compound, symmetry, method, result
monoclinic Y₃Co₂Ge₄, C2/m, r2SCAN, rms displacement along one axis at 0 K (Y) 0.038 Å; rms displacement along one axis at 0 K (Co) 0.042 Å; rms displacement along one axis at 0 K (Ge) 0.041 Å
Gd3InO6, Cmc21, r2SCAN, rms displacement along one axis at 0 K (Gd) 0.031 Å; rms displacement along one axis at 0 K (In) 0.036 Å; rms displacement along one axis at 0 K (O) 0.056 Å
trigonal GaAlN₂, P3m1, r2SCAN, rms displacement along one axis at 0 K (Ga) 0.034 Å; rms displacement along one axis at 0 K (Al) 0.042 Å; rms displacement along one axis at 0 K (N) 0.048 Å
monoclinic NaCoRuCl₆, C2, r2SCAN+U, rms displacement along one axis at 0 K (Na) 0.077 Å; rms displacement along one axis at 0 K (Co) 0.050 Å; rms displacement along one axis at 0 K (Ru) 0.039 Å; rms displacement along one axis at 0 K (Cl) 0.059 Å
normal spinel Li₂ZnCl₄, -, r2SCAN, rms displacement along one axis at 0 K (Li) 0.107 Å; rms displacement along one axis at 0 K (Zn) 0.050 Å; rms displacement along one axis at 0 K (Cl) 0.060 Å
tetragonal PrAu₂Si₂, I4/mmm, r2SCAN, rms displacement along one axis at 0 K (Pr) 0.035 Å; rms displacement along one axis at 0 K (Au) 0.036 Å; rms displacement along one axis at 0 K (Si) 0.050 Å
tetragonal BaSr₄Fe₅O₁₅, P4/mmm, r2SCAN+U, rms displacement along one axis at 0 K (Ba) 0.032 Å; rms displacement along one axis at 0 K (Sr) 0.039 Å; rms displacement along one axis at 0 K (Fe) 0.036 Å; rms displacement along one axis at 0 K (O) 0.061 Å
tetragonal BaMg₂Sb₂, I4/mmm, r2SCAN+rVV10, rms displacement along one axis at 0 K (Ba) 0.048 Å; rms displacement along one axis at 0 K (Mg) 0.060 Å; rms displacement along one axis at 0 K (Sb) 0.042 Å
monoclinic Ba₁₂FeSi₃S₂₀, Pm, r2SCAN+rVV10, rms displacement along one axis at 0 K (Ba) 0.041 Å; rms displacement along one axis at 0 K (Fe) 0.044 Å; rms displacement along one axis at 0 K (Si) 0.047 Å; rms displacement along one axis at 0 K (S) 0.057 Å
rhombohedral Pb₂O₃, R3̄, r2SCAN+rVV10, rms displacement along one axis at 0 K (Pb) 0.033 Å; rms displacement along one axis at 0 K (O) 0.063 Å
trigonal CaMg₂Sb₂, P3̄m1, r2SCAN+rVV10, rms displacement along one axis at 0 K (Ca) 0.056 Å; rms displacement along one axis at 0 K (Mg) 0.061 Å; rms displacement along one axis at 0 K (Sb) 0.039 Å
YScO2Te, P21/m, r2SCAN, rms displacement along one axis at 0 K (Y) 0.036 Å; rms displacement along one axis at 0 K (Sc) 0.043 Å; rms displacement along one axis at 0 K (O) 0.054 Å; rms displacement along one axis at 0 K (Te) 0.039 Å
sigma-phase Ta₂Al, -, r2SCAN, rms displacement along one axis at 0 K (Ta) 0.028 Å; rms displacement along one axis at 0 K (Al) 0.047 Å
Cs2S2O3·H2O, C2/m, r2SCAN, rms displacement along one axis at 0 K (Cs) 0.050 Å; rms displacement along one axis at 0 K (H) 0.154 Å; rms displacement along one axis at 0 K (S) 0.057 Å; rms displacement along one axis at 0 K (O) 0.079 Å
ScMoO4, Pbcn, r2SCAN+U, rms displacement along one axis at 0 K (Sc) 0.043 Å; rms displacement along one axis at 0 K (Mo) 0.031 Å; rms displacement along one axis at 0 K (O) 0.055 Å
orthorhombic TmCuS₂, Pnma, r2SCAN, rms displacement along one axis at 0 K (Tm) 0.035 Å; rms displacement along one axis at 0 K (Cu) 0.055 Å; rms displacement along one axis at 0 K (S) 0.050 Å
tetragonal Al₂TeS₂, I4₁md, r2SCAN+rVV10, rms displacement along one axis at 0 K (Al) 0.054 Å; rms displacement along one axis at 0 K (Te) 0.045 Å; rms displacement along one axis at 0 K (S) 0.052 Å
rhombohedral FeCrF₆, R3̄, r2SCAN+U, rms displacement along one axis at 0 K (Fe) 0.039 Å; rms displacement along one axis at 0 K (Cr) 0.038 Å; rms displacement along one axis at 0 K (F) 0.061 Å
orthorhombic Sr₂ZnZrS₅, Cmc2₁, r2SCAN, rms displacement along one axis at 0 K (Sr) 0.046 Å; rms displacement along one axis at 0 K (Zn) 0.051 Å; rms displacement along one axis at 0 K (Zr) 0.041 Å; rms displacement along one axis at 0 K (S) 0.052 Å
tetragonal TiAl₃, I4/mmm, r2SCAN, rms displacement along one axis at 0 K (Ti) 0.039 Å; rms displacement along one axis at 0 K (Al) 0.050 Å
MoTe2O7, P21/c, r2SCAN, rms displacement along one axis at 0 K (Mo) 0.038 Å; rms displacement along one axis at 0 K (Te) 0.035 Å; rms displacement along one axis at 0 K (O) 0.063 Å
cubic TaMnIrAl, F4̄3m, r2SCAN, rms displacement along one axis at 0 K (Ta) 0.026 Å; rms displacement along one axis at 0 K (Mn) 0.036 Å; rms displacement along one axis at 0 K (Ir) 0.025 Å; rms displacement along one axis at 0 K (Al) 0.046 Å